[r2SCAN] monoclinic Mg3Ba2H10 (C2/m, No. 12): energy of formation = -0.47 eV/atom
[r2SCAN] cubic CaTeF6 (Fm-3m, No. 225): energy of formation = -2.88 eV/atom
[r2SCAN] hexagonal Ti3C2Bi (P63/mmc, No. 194): energy of formation = -0.73 eV/atom
[rVV10] orthorhombic CSe2 (carbon diselenide) (Pnma, No. 62): energy of formation = 0.67 eV/atom
[WC] zinc metasilicate ilmenite (remark: doubtful: it includes the strain energy of another functional's geometry): energy of formation = -2.23 eV/atom; vs experimental value: ZnSiO3 (phase not stated): formation enthalpy -1260 kJ/mol (298 K)
[r2SCAN+rVV10] C11H9ClN4O4 (P-1): energy of formation = -0.22 eV/atom
[r2SCAN] tetragonal NpPtK2O6 (I4/mmm, No. 139): energy of formation = -1.98 eV/atom
[r2SCAN] trigonal ordered Hg0.25Cd0.75S0.5Te0.5 (P3m1, No. 156): energy of formation = -0.53 eV/atom